Calculated properties

DFT-r2SCAN gives B₄N₃P in Cm a cell volume of 117.3 Å³, a number of atoms in the cell of 16 and a volume per atom of 7.334 Å³.
DFT-r2SCAN gives the gallium ruthenium oxide Ga₂RuO₅ in C2/m a volume of the conventional unit cell (Z = 4) of 389.4 Å³.
EAM (force field) predicts that the Fe-Ni-Pt compound FeNiPt₂ in P-1 has a cell volume V of 101.2 Å³ and a number of formula units Z of 2.
DFT-HSE06 gives the yttrium molybdenum nitride Y₃MoN₅ in P2₁/m a unit cell volume of 1066 Å³ and a number of atoms in the cell of 72.
DFT-PBEsol predicts that Li2BaMg2Ga2 in R-3m has a cell volume V (hexagonal axes) of 494.8 Å³ and a number of atoms in the cell of 21.
DFT-r2SCAN gives PrRh3Ge7 in P-421m a cell volume (22 atoms) of 389.2 Å³.
DFT-r2SCAN predicts that the iron cobalt silicide Fe₃Co₄Si in R-3m has a conventional cell volume (hexagonal axes) of 269.3 Å³ and a number of atoms in the cell of 24.
DFT-r2SCAN predicts that the yttrium osmium oxide YOs₂O₆ in P2₁/m has a unit-cell volume (18 atoms) of 208.6 Å³.
DFT-PBEsol gives CeFeSi in P4/nmm a unit cell volume (6 atoms) of 105.5 Å³.
DFT-PBEsol gives Ga₂NP in P3m1 a volume of the unit cell (Z = 1) of 62.07 Å³.
SG4 predicts that the Ca-Mg-Au compound CaMgAu₂ in C2/m has a volume of the conventional unit cell of 169.7 Å³ and a number of atoms in the cell of 8.
DFT-r2SCAN gives SeTeTlY in P-6m2 a conventional cell volume (Z = 2) of 255.5 Å³ and a volume per atom of 31.94 Å³.
DFT-r2SCAN gives the scandium zirconium carbide ScZr₂C₂ in Immm a cell volume of 156.9 Å³ and a number of formula units Z of 2.
PBE+D3(BJ) predicts that 3R-MoS2 in R3m has a volume of the conventional unit cell (hexagonal axes, 9 atoms) of 154.4 Å³.
SevenNet-l3i5+D3(BJ) (machine-learned potential) gives Mg2ZnN2 in I4/mmm a unit cell volume of 118.5 Å³ and a number of formula units Z of 2.
DFT-r2SCAN predicts that the bismuth aluminum oxide BiAlO₃ in Pbcm has a unit-cell volume of 295.0 Å³ and a number of atoms in the cell of 20.